[DFT-r2SCAN] YZrGa3 in Cmcm, No. 63: CIE L* = 73, CIELAB a* = 1, CIELAB yellow-blue coordinate b* = 4, C* value in CIELAB color space = 4
[DFT-r2SCAN] SrMg2PtZn in I4mm, No. 107: CIE L* = 87, CIELAB a* = -5, CIELAB yellow-blue coordinate b* = 11, C* value in CIELAB color space = 12
[DFT-r2SCAN] PdAg in I41/amd: CIE L* = 81, CIELAB a* = 0.00, CIELAB yellow-blue coordinate b* = 6, C* value in CIELAB color space = 6
[DFT-r2SCAN] Co2GaGe in P4/mmm, No. 123: CIE L* = 74, CIELAB a* = -1, CIELAB yellow-blue coordinate b* = -1, C* value in CIELAB color space = 1
[DFT-r2SCAN] PdCr2S4 in Fd-3m: CIE L* = 64, CIELAB a* = -4, CIELAB yellow-blue coordinate b* = -4, C* value in CIELAB color space = 6
[DFT-r2SCAN] La2RuPN in P4/nmm, No. 129: CIE L* = 70, CIELAB a* = -1, CIELAB yellow-blue coordinate b* = 4, C* value in CIELAB color space = 4
[DFT-r2SCAN] Ca4Cu2Al3 in C2/m, No. 12: CIE L* = 82, CIELAB a* = 2, CIELAB yellow-blue coordinate b* = 6, C* value in CIELAB color space = 7
[DFT-r2SCAN] Ag5BiS5 in C2/m, No. 12: CIE L* = 61, CIELAB a* = -6, CIELAB yellow-blue coordinate b* = -3, C* value in CIELAB color space = 7